r2SCAN+rVV10 gives melt-quenched amorphous Si$_{29.3}$Zr$_4$O$_{66.7}$ (remark: a learned potential made the glass) a high-frequency relative permittivity (ε$_∞$) of 2.27 and an ε$_s$ of 4.59. r2SCAN+rVV10 gives melt-quenched amorphous Al$_{15.7}$Hf$_{13.4}$Y$_{8.2}$O$_{62.7}$ (remark: a learned potential made the glass) a high-frequency relative permittivity (ε$_∞$) of 3.66 and an ε$_s$ of 15.4. r2SCAN+rVV10 predicts that melt-quenched amorphous SiSe (remark: a learned potential made the glass) has a high-frequency relative permittivity (ε$_∞$) of 6.40 and an ε$_s$ of 8.11. r2SCAN+rVV10 predicts that melt-quenched amorphous Zr$_{14}$Hf$_{10.7}$Si$_{8.7}$O$_{66.7}$ (remark: a learned potential made the glass) has a high-frequency relative permittivity (ε$_∞$) of 3.88 and an ε$_s$ of 16.3. r2SCAN+rVV10 predicts that an amorphous solid of 65.0% SiO2, 5.0% B2O3, 17.6% Na2O, 7.5% CaO, 4.9% MgO by moles (remark: a learned potential made the glass) has a high-frequency relative permittivity (ε$_∞$) of 2.31 and an ε$_s$ of 6.13. r2SCAN+rVV10 predicts that melt-quenched amorphous GeSeS (atomic ratio Ge:Se:S = 9:81:10) (remark: a learned potential made the glass) has a high-frequency relative permittivity (ε$_∞$) of 6.81 and an ε$_s$ of 8.55. r2SCAN+rVV10 predicts that melt-quenched amorphous Zr$_{12.3}$Ti$_{9.2}$Hf$_{7.5}$Y$_{5.1}$O$_{65.8}$ (remark: a learned potential made the glass) has a high-frequency relative permittivity (ε$_∞$) of 4.68 and an ε$_s$ of 22.9. r2SCAN+rVV10 gives melt-quenched amorphous La$_{17.4}$Nb$_{8.4}$Zr$_{7.3}$Hf$_{1.7}$O$_{65.2}$ (remark: a learned potential made the glass) a high-frequency relative permittivity (ε$_∞$) of 4.42 and an ε$_s$ of 25.4. r2SCAN+rVV10 predicts that melt-quenched amorphous Zr$_{16.7}$Ta$_{12.6}$Lu$_{2.2}$O$_{68.4}$ (remark: a learned potential made the glass) has a high-frequency relative permittivity (ε$_∞$) of 4.48 and an ε$_s$ of 21.8. r2SCAN+rVV10 predicts that amorphous Si81Mg19 oxynitride with 69% N (remark: a learned potential made the glass) has a high-frequency relative permittivity (ε$_∞$) of 3.58 and an ε$_s$ of 8.55. r2SCAN+rVV10 predicts that an amorphous solid of 47.7% Li2O, 52.3% B2O3 by moles (remark: a learned potential made the glass) has a high-frequency relative permittivity (ε$_∞$) of 2.40 and an ε$_s$ of 6.80. r2SCAN+rVV10 predicts that non-crystalline 82.2TiO2·11.1Nb2O5·6.7PbO (remark: a learned potential made the glass) has a high-frequency relative permittivity (ε$_∞$) of 5.54 and an ε$_s$ of 32.2. r2SCAN+rVV10 gives melt-quenched amorphous Al$_{32.6}$Hf$_{6.2}$O$_{61.2}$ (remark: a learned potential made the glass) a high-frequency relative permittivity (ε$_∞$) of 3.05 and an ε$_s$ of 9.84. r2SCAN+rVV10 gives amorphous Al75Ti25 oxide (remark: a learned potential made the glass) a high-frequency relative permittivity (ε$_∞$) of 3.51 and an ε$_s$ of 12.9. r2SCAN+rVV10 predicts that amorphous Si24Ag20S56 (remark: a learned potential made the glass) has a high-frequency relative permittivity (ε$_∞$) of 5.61 and an ε$_s$ of 9.37. r2SCAN+rVV10 predicts that melt-quenched amorphous Si$_{32.4}$Al$_{9.1}$O$_{18.7}$N$_{39.8}$ (remark: a learned potential made the glass) has a high-frequency relative permittivity (ε$_∞$) of 3.54 and an ε$_s$ of 7.88.